Simulation summary

- TaCoNi2 [I4/mmm]: PBEsol cell volume 94.33 Å³, number of atoms in the cell 8, volume per atom 11.79 Å³
- CuBiO3 (copper bismuth oxide) [R-3c, #167]: SevenNet-l3i5 (machine-learned potential) unit cell volume (hexagonal axes) 418.1 Å³, number of formula units Z 6, volume per atom 13.94 Å³
- YPu4O10 (yttrium plutonium oxide) [I4/m, #87]: r2SCAN+U volume of the conventional unit cell (30 atoms) 388.2 Å³
- rock salt SrO [Fm-3m, #225]: optB86b-vdW unit-cell volume 137.0 Å³, number of atoms in the cell 8, volume per atom 17.12 Å³
- K3Na2IrO6 (potassium sodium iridium oxide) [C2/m, #12]: r²SCAN conventional cell volume (24 atoms) 342.5 Å³
- δ-NbN: rVV10 cell volume V 90.71 Å³, number of atoms in the cell 8
- face-centered cubic Au: optB88-vdW unit cell volume 71.99 Å³, number of atoms in the cell 4
- VMnGaC (vanadium manganese gallium carbide) [P6_3mc, #186]: MACE-MPA-0 (machine-learned potential) conventional cell volume 91.11 Å³, number of atoms in the cell 8
- SrLa2SnO6 (strontium lanthanum tin oxide) [R-3, #148]: r²SCAN volume of the unit cell (hexagonal axes) 469.0 Å³, number of formula units Z 3
- BSe [R-3m]: LDA volume of the unit cell (hexagonal axes) 186.2 Å³, number of formula units Z 6
- Mg3Au2Ge4 (magnesium gold germanide) [C2/m, #12]: PBEsol unit cell volume (18 atoms) 340.7 Å³
- Ca4ZnCd3Si4 [Imm2]: r²SCAN conventional cell volume 549.9 Å³, number of formula units Z 2